{"formula": "monoclinic SnAl₂ZnO₆", "sg": "C2/m", "xc": "r2SCAN+rVV10", "unit cell volume (Z = 8) [Å³]": 826.4}
{"formula": "cubic TaTl₃S₄", "sg": "I4̄3m", "xc": "r2SCAN", "unit cell volume [Å³]": 464.8, "number of formula units Z": 2}
{"formula": "La3Os4Fe4B6", "sg": "Fmm2", "xc": "PBEsol", "unit cell volume [Å³]": 879.4, "number of formula units Z": 4}
{"formula": "HoFe4Al8", "sg": "I4/mmm", "xc": "r2SCAN", "unit cell volume (Z = 2) [Å³]": 377.5}
{"formula": "tetragonal AlMn₃Ta₂", "sg": "P4/mmm", "xc": "PBEsol", "unit cell volume [Å³]": 80.82, "number of atoms in the cell": 6}
{"formula": "In4NP3", "sg": "Pmm2", "xc": "GFN1-xTB (tight binding)", "unit cell volume (8 atoms) [Å³]": 192.6}
{"formula": "orthorhombic Al₁₁Hf₄Si", "sg": "Pmmm", "xc": "r2SCAN", "unit cell volume (Z = 1) [Å³]": 266.4}
{"formula": "trigonal Ni₂Ti₅Si₂Ge₂", "sg": "P3m1", "xc": "r2SCAN", "unit cell volume (11 atoms) [Å³]": 167.4}
{"formula": "cubic strontium stannate", "xc": "MACE-MPA-0+D3(BJ) (machine-learned potential)", "unit cell volume [Å³]": 68.08, "number of formula units Z": 1}
{"formula": "LaSc2Al2", "sg": "P4/mbm", "xc": "r2SCAN", "unit cell volume (10 atoms) [Å³]": 229.6, "volume per atom [Å³]": 22.96}
{"formula": "orthorhombic WTaHf₃C₅", "sg": "Imm2", "xc": "PET-MAD-S 1.6 (machine-learned potential)", "unit cell volume (Z = 2) [Å³]": 232.5, "volume per atom [Å³]": 11.62}
{"formula": "Si2Ge3C", "sg": "Imm2", "xc": "r2SCAN", "unit cell volume (Z = 2) [Å³]": 214.5}
{"formula": "hexagonal AlNb₂TiC₂", "sg": "P6₃/mmc", "xc": "r2SCAN", "unit cell volume [Å³]": 156.8, "number of formula units Z": 2}
{"formula": "cubic Mg₄SrK", "sg": "F4̄3m", "xc": "MACE-MPA-0 (machine-learned potential)", "unit cell volume [Å³]": 777.2, "number of formula units Z": 4}
{"formula": "monoclinic Sn₂GeSiO₈", "sg": "C2", "xc": "RPBE", "unit cell volume [Å³]": 413.9, "number of formula units Z": 2}
{"formula": "tetragonal Hf₂ZrSr₃O₉", "sg": "P4/mmm", "xc": "PET-MAD-S 1.6 (machine-learned potential)", "unit cell volume [Å³]": 210.5, "number of formula units Z": 1}